Computed values

compound & space group & theory & remark & energy of formation [eV/atom] \\
\hline
ordered Ti$_{0.5}$Hf$_{0.5}$S$_{0.5}$Se$_{1.5}$ & #156 & HSE06 & doubtful: it includes the strain energy of another functional's geometry & -1.45 \\